DFT results

crystal  space group  method  result
Mg3S7Si2  P1, no. 1  HSEsol  unit-cell volume 267.1 Å³; number of formula units Z 1
AsTe  C2/m, no. 12  SevenNet-0+D3(BJ) (machine-learned potential)  unit cell volume 621.7 Å³; number of atoms in the cell 24
La2MgY  P4/mmm, no. 123  GGA-PBEsol  volume of the conventional unit cell (Z = 1) 125.3 Å³
BaCaOSe  P63mc  r²SCAN  unit cell volume 221.1 Å³; number of atoms in the cell 8
antifluorite ORb2  -  r²SCANh  unit cell volume 304.9 Å³; number of atoms in the cell 12
D022 Al3Zr  -  r²SCAN  cell volume V (8 atoms) 139.4 Å³
LaO  I-43m  r²SCAN  unit cell volume (16 atoms) 417.7 Å³
Ag2CuSn2  I4/mmm, no. 139  vdW-DF3-opt1  cell volume 194.4 Å³; number of atoms in the cell 10
Ni2PdY8  C2/m, no. 12  r²SCAN  cell volume V (Z = 2) 561.7 Å³; volume per atom 25.53 Å³
Pb2Pd2U  I4/mmm, no. 139  GGA-PBEsol  unit cell volume 226.6 Å³; number of atoms in the cell 10; volume per atom 22.66 Å³
InN5Sc2Y2  R3m, no. 160  GGA-PBEsol  unit cell volume (hexagonal axes) 380.8 Å³; number of atoms in the cell 30
GeIn2S  I-42d, no. 122  GGA-PBEsol  cell volume 439.2 Å³; number of atoms in the cell 16; volume per atom 27.45 Å³
Hf4N8SnZr  Amm2, no. 38  PET-OMAD-S (machine-learned potential)  cell volume V 331.9 Å³; number of atoms in the cell 28
Ga3InPSb3  Cm, no. 8  r²SCAN  unit cell volume 367.1 Å³; number of formula units Z 2
Cd3GaSr4  Pmm2, no. 25  LDA  unit-cell volume (8 atoms) 245.0 Å³; volume per atom 30.63 Å³
In3Ru6TaZr2  Cmmm, no. 65  HSE12  cell volume 392.4 Å³; number of formula units Z 2; volume per atom 16.35 Å³